DFT results

- Bi₂ZnSrBa [Cmc2₁, no. 36]: PET-OMat-S+D3(BJ) (machine-learned potential) conventional cell volume (20 atoms) 692.2 Å³
- Ti₄Li₂O₉ [C2/m, no. 12]: r2SCANh unit cell volume 740.4 Å³, number of formula units Z 4
- HgTl₂S₂ [Pnnm, no. 58]: DFT (r2SCAN) volume of the conventional unit cell (10 atoms) 306.1 Å³, volume per atom 30.61 Å³
- VLaO₄ [P4/nbm, no. 125]: r2SCAN+rVV10 unit cell volume (12 atoms) 158.7 Å³
- wurtzite LiF: DFT-PBEsol volume of the conventional unit cell (4 atoms) 39.91 Å³, volume per atom 9.978 Å³
- Sc2Zr3Si4 [P21/c]: DFT (r2SCAN) volume of the conventional unit cell 341.1 Å³, number of atoms in the cell 18, volume per atom 18.95 Å³
- GeSe₂ [P6₃mc, no. 186]: optB88-vdW unit-cell volume 138.9 Å³, number of atoms in the cell 6, volume per atom 23.15 Å³
- W₂ScRbO₈ [P3̄m1, no. 164]: DFT (r2SCAN) cell volume V 222.2 Å³, number of atoms in the cell 12
- ZrCuCsS₃ [Cmcm, no. 63]: r2SCAN+rVV10 cell volume V 565.9 Å³, number of atoms in the cell 24, volume per atom 23.58 Å³
- PbPt₂Si₂ [P6₃/mmc, no. 194]: HSE03+SOC unit cell volume 182.7 Å³, number of atoms in the cell 10, volume per atom 18.27 Å³
- Rb₂TeCl₂Br₄ [I4/m, no. 87]: PET-OMAD-S (machine-learned potential) unit cell volume (18 atoms) 591.5 Å³
- Pb₃Se₂Te [C2/c, no. 15]: DFT (LDA) cell volume (24 atoms) 711.6 Å³, volume per atom 29.65 Å³
- AuLa₂CaSr [P4/mmm, no. 123]: hybrid DFT (HSE06) volume of the conventional unit cell 210.2 Å³, number of formula units Z 1
- ULi₂F₅ [Cmmm, no. 65]: r2SCAN+U cell volume V 168.6 Å³, number of atoms in the cell 16
- AgZr₂ [I4/mmm, no. 139]: B3LYP unit cell volume (Z = 2) 132.7 Å³, volume per atom 22.12 Å³
- MoTiN₂ [P4/mmm, no. 123]: DFT (r2SCAN) cell volume (4 atoms) 39.48 Å³
- Fr2NaCmBr6 [Fm-3m]: r2SCAN+rVV10 conventional cell volume (40 atoms) 1466 Å³
- MnH₂Se₂O₈ [P2₁/c, no. 14]: r2SCAN+U volume of the unit cell (Z = 4) 671.3 Å³, volume per atom 12.91 Å³
- Cd4HgTe5 [Imm2]: DFT-PBE volume of the conventional unit cell 720.6 Å³, number of formula units Z 2, volume per atom 36.03 Å³
- C₁₈H₁₀Cl₆N₄ [C2/c, no. 15]: r2SCAN+rVV10 unit cell volume 1877 Å³, number of atoms in the cell 152, volume per atom 12.35 Å³
- Hg₃S₂Te [P3m1, no. 156]: PBEsol+D3(BJ) volume of the conventional unit cell (6 atoms) 165.3 Å³
- ZrN [P6₃/mmc, no. 194]: DFT-PBEsol cell volume 49.13 Å³, number of atoms in the cell 4
- Al₄BAs₃Sb₂ [R3m, no. 160]: DFT-PBEsol unit cell volume (hexagonal axes) 704.0 Å³, number of atoms in the cell 30, volume per atom 23.47 Å³
- Cu₂LuSi₂ [I4/mmm, no. 139]: DFT-PBE volume of the conventional unit cell 153.6 Å³, number of formula units Z 2
- SnB₂TiO₆ [R3̄, no. 148]: SOGGA unit cell volume (hexagonal axes) 328.9 Å³, number of formula units Z 3
- NaCuS [P4/nmm]: DFT (LDA) unit cell volume (6 atoms) 93.73 Å³, volume per atom 15.62 Å³
- RhFeO₄ [Cmmm, no. 65]: r2SCAN+U unit cell volume 125.3 Å³, number of formula units Z 2
- YPt₂AgO₄ [I4/mmm, no. 139]: MACE-MPA-0 (machine-learned potential) unit cell volume 216.2 Å³, number of atoms in the cell 16, volume per atom 13.52 Å³
- Hf4PtZn [Cmmm]: DFT-PBEsol conventional cell volume (Z = 2) 227.8 Å³
- CrNi2 [P63/mmc]: DFT (LDA) unit cell volume (Z = 2) 61.70 Å³
- BeZnSnGeP4 [I-4]: PET-OMAD-S (machine-learned potential) unit-cell volume 313.5 Å³, number of formula units Z 2
- Au₉Mg [P2/m, no. 10]: DFT (r2SCAN) unit-cell volume 175.3 Å³, number of formula units Z 1